Simulation summary

DD-r2SCANH with spin-orbit coupling gives Br3 Ge1 Na1 (space group R-3, No. 148) an excess of the least direct gap over the band gap by DD-r2SCANH of 0.00 eV.